Task: estimate the linear response in r2SCAN result for the titanium niobium carbide TiNb2C2 in C2/c.
Answer: electron-phonon coupling λ in r2SCAN 0.71